Calculated properties

Formula & Symmetry & Method & Theoretical band gap [eV] \\
\hline
Ba2PdSe & R-3m & r2SCAN+rVV10 & 1.03 \\